Computed values

hafnium zirconium oxide Hf3ZrO8 in I-42m
functional: r2SCAN
unit cell volume: 267.4 Å³
number of formula units Z: 2

cesium mercury cadmium phosphide Cs3HgCd2P3 in Pmmn
functional: r²SCAN+rVV10
volume of the conventional unit cell (18 atoms): 524.0 Å³
volume per atom: 29.11 Å³

Cd2Zn2SeTe3 in P3m1
functional: vdW-DF3-opt2
volume of the unit cell (8 atoms): 242.9 Å³
volume per atom: 30.37 Å³

Ru-Cu-Zn compound RuCuZn in P4/nmm
functional: r2SCAN
unit cell volume (6 atoms): 77.04 Å³